| compound | symmetry | case | method | result |
|---|---|---|---|---|
| VPt3 | Pm-3m | - | SOGGA | bulk modulus 285 GPa |
| Ti5Si2As | I4/mcm | - | r²SCAN | shear modulus 95.6 GPa; Young's modulus 236 GPa; Poisson ratio 0.23; density 5.00 g/cm³; hydrostatic bulk modulus 145 GPa; universal anisotropy index 0.40 |
| ordered HgS0.75Se0.25 | P3m1, No. 156 | neutral sulfur vacancy (V_S) (site 1 of 6), 48-atom supercell, elemental reference states | GGA-PBEsol | defect formation energy 1.38 eV |
| B4P2AsSb | P-4m2, No. 115 | uniaxial ε_[001] = -4.5%, ε⊥ = 0 | PBE0 | calculated smallest direct gap 2.053 eV |
| MgS0.4375Se0.375Te0.1875/Hg0.3125Zn0.6875S0.5Se0.125Te0.375 on InP(001) | - | - | HSE06+SOC | electron barrier from the first layer into the second -1.066 eV; hole barrier from the first layer into the second -0.862 eV; calculated first layer's gap 3.122 eV; calculated second layer's gap 1.194 eV |
| HfSb6SiTe12 | P3m1, No. 156 | - | r2SCAN+rVV10 | volume 32.8 Å³/atom |
| AlF3(0001)/PtF4(010) stack, fit 2 | - | - | r2SCAN+rVV10 | work of separation 0.896 J/m²; shortest distance across 1.83 Å; interface dipole -0.288 eV |
| Ba2CaSeO6 | Fm-3m | at 300 K | r²SCAN | frequency below which heat is carried (50%) 73 cm-1; frequency below which heat is carried (90%) 183 cm-1 |
| TaHfWMo | F-43m, No. 216 | in the TaNbWMo lattice | HISS | calculated band gap 0.00 eV |
| Ti5Si3 | P6_3/mcm, No. 193 | silver at the silicon position (Ag_Si), substituted fraction x = 1/12 | GGA-PBEsol | density of states within about 0.4 eV of the Fermi level 0.768 states/eV per atom |
| Cs2CdNiF6 | Fm-3m, No. 225 | - | r2SCAN+U | field gradient Vzz (Cs) 0.00 ×10²¹ V/m²; field gradient Vzz (Cd) 0.012 ×10²¹ V/m²; field gradient's asymmetry (Cd) 0.00; field gradient Vzz (Ni) 0.00 ×10²¹ V/m²; field gradient Vzz (F) 10.6 ×10²¹ V/m²; field gradient's asymmetry (F) 0.00 |
| HfP2S6 | Fdd2, No. 43 | fluorine at the sulfur position (F_S), crystallographic site 16b, atomic coordinates (0.01, 0.27, 0.33) | r2SCAN+rVV10 with HSE06 band edges | transition level above valence band (0/-1) 1.35 eV; transition level below conduction band (0/-1) 1.89 eV |